First-principles data

Task: estimate the EAM (force field) result for B2 nickel monoaluminide.
Answer: cell volume (Z = 1) 22.71 Å³ and volume per atom 11.36 Å³

Task: estimate the PET-OMat-S+D3(BJ) (machine-learned potential) result for orthorhombic AgGaTeS (space group I212121).
Answer: cell volume 404.5 Å³ and number of formula units Z 4

Q: What does GGA-PBEsol give for orthorhombic Ti-Nb-Mn-Ru compound TiNbMnRu (space group Cmm2)?
A: The cell volume is 112.3 Å³ and the number of formula units Z is 2.

Task: estimate the GGA-PBEsol result for Yb2GaSi (space group Amm2).
Answer: cell volume (Z = 2) 179.0 Å³

Task: estimate the r²SCAN+rVV10 result for tetragonal cesium palladium iodide (Cs2PdI5) (space group P4/mmm).
Answer: cell volume (Z = 1) 356.6 Å³ and volume per atom 44.57 Å³

Task: estimate the r²SCAN+rVV10 result for monoclinic Cs2CdH2Br6 (space group C2/m).
Answer: cell volume (Z = 2) 667.7 Å³

Q: What does PBE+D3(BJ) give for monoclinic SnGeBi2Sb2Te8 (space group Cm)?
A: The cell volume is 889.3 Å³, the number of formula units Z is 2 and the volume per atom is 31.76 Å³.

Q: What does r2SCAN meta-GGA give for Y3Mg3ZnAl2 (space group P-62m)?
A: The cell volume (9 atoms) is 209.6 Å³.